DFT results

formula; symmetry; theory; total magnetic moment [μB/formula unit]
NaCuO2; Cmcm; r²SCAN+rVV10; 0.00
trinickel tetrasulfide (Ni3S4); C2/m; DFT (r2SCAN); 0.23